monoclinic Mg3Be3Zn2S8 (space group C2/m); MACE-MPA-0 (machine-learned potential); cell volume: 557.9 Å³; number of atoms in the cell: 32; volume per atom: 17.43 Å³
monoclinic Pd2AuCu2 (space group C2/m); BEEF-vdW; unit cell volume (Z = 2): 150.5 Å³
rhombohedral NaLaS2 (sodium lanthanum sulfide) (space group R-3m); DFT (PBEsol); unit-cell volume (hexagonal axes): 297.6 Å³; number of atoms in the cell: 12; volume per atom: 24.80 Å³
TiSiO4 (space group Cmmm); rigid-ion Morse (force field); unit cell volume (12 atoms): 112.4 Å³; volume per atom: 9.369 Å³
cubic W3CoGa2C (space group Fd-3m); DFT (PBEsol); cell volume: 1406 Å³; number of atoms in the cell: 112
rhombohedral Sr2LaRuO6 (space group R-3); DFT (PBE); cell volume V (hexagonal axes): 452.8 Å³; number of formula units Z: 3; volume per atom: 15.09 Å³
cubic CoAsS (cobalt sulfarsenide) (space group P213); DFT-LDA; unit cell volume (12 atoms): 162.9 Å³; volume per atom: 13.57 Å³
orthorhombic CoCu (space group Amm2); EAM (force field); volume of the unit cell (12 atoms): 137.6 Å³
hexagonal MoZr3Nb2N6 (space group P-6m2); PET-MAD-S 1.6 (machine-learned potential); conventional cell volume (Z = 1): 133.8 Å³; volume per atom: 11.15 Å³
monoclinic SnRuTe (space group P21/c); DFT (r2SCAN); unit cell volume: 262.8 Å³; number of formula units Z: 4; volume per atom: 21.90 Å³
BeZn3S2TeSe (space group Amm2); PET-OMat-S+D3(BJ) (machine-learned potential); unit-cell volume: 331.9 Å³; number of formula units Z: 2
cubic MoGe (space group P213); DFT (r2SCAN); volume of the conventional unit cell (Z = 4): 122.8 Å³; volume per atom: 15.35 Å³
monoclinic Hf2Pd5Pt5 (space group C2/m); DFT (r2SCAN); unit cell volume (24 atoms): 377.3 Å³
tetragonal CaNiO2 (space group P4/mmm); WC; unit cell volume: 44.65 Å³; number of atoms in the cell: 4; volume per atom: 11.16 Å³
chernovite-(Y) (yttrium arsenate); DFT-LDA; unit cell volume (Z = 4): 306.9 Å³
Cs2SrZn2S4 (space group C2/m); DFT (PBEsol); unit cell volume (Z = 2): 486.3 Å³; volume per atom: 27.02 Å³
triclinic C5H5NTe3 (space group P-1); r2SCAN+D3(BJ); unit cell volume: 417.0 Å³; number of atoms in the cell: 28
hcp Ag (space group P63/mmc); SCC-DFTB (tight binding); cell volume V: 38.59 Å³; number of atoms in the cell: 2
tetragonal Mo2Pd3 (space group I4/mmm); DFT (r2SCAN); unit-cell volume (10 atoms): 150.1 Å³; volume per atom: 15.01 Å³
rhombohedral Mn3FeSi4 (space group R3); MACE-MPA-0 (machine-learned potential); volume of the conventional unit cell (hexagonal axes): 277.4 Å³; number of formula units Z: 3
trigonal Hf3NbAl2C2 (space group P3m1); DFT (PBEsol); volume of the conventional unit cell (Z = 1): 125.6 Å³
Na3LuBr6 (space group R3); PET-MAD-S 1.6+D3(BJ) (machine-learned potential); cell volume V (hexagonal axes, Z = 3): 878.5 Å³
triclinic NbMo6S8 (space group P-1); DFT (r2SCAN); unit cell volume: 562.2 Å³; number of formula units Z: 2
tetragonal Li4Ag11Al (space group I4/mmm); DFT (r2SCAN); volume of the conventional unit cell: 523.2 Å³; number of atoms in the cell: 32; volume per atom: 16.35 Å³
orthorhombic InOCl (indium oxychloride) (space group Pmmn); DFT (r2SCAN); unit-cell volume: 121.9 Å³; number of formula units Z: 2; volume per atom: 20.32 Å³
monoclinic Sc3N2 (space group C2/m); rMS-RPBEl; unit cell volume: 145.2 Å³; number of atoms in the cell: 10; volume per atom: 14.52 Å³
monoclinic Mo2VSe6 (space group Cm); rev-vdW-DF2; conventional cell volume (18 atoms): 360.1 Å³; volume per atom: 20.01 Å³
21R-silicon carbide; DFT (PBEsol); cell volume V (hexagonal axes, 42 atoms): 441.9 Å³
rhombohedral Sc2In2AlN5 (space group R3m); hybrid DFT (HSE06); unit cell volume (hexagonal axes, 30 atoms): 335.0 Å³
rhombohedral Ir3Te4 (space group R-3m); DFT (r2SCAN); unit cell volume (hexagonal axes): 501.3 Å³; number of atoms in the cell: 21
tetragonal Zr2TaSi2 (space group P4/mbm); DFT (r2SCAN); unit cell volume: 176.2 Å³; number of formula units Z: 2; volume per atom: 17.62 Å³
rhombohedral PbSnBi2 (space group R3m); revPBE+D3(BJ); unit cell volume (hexagonal axes, 12 atoms): 381.3 Å³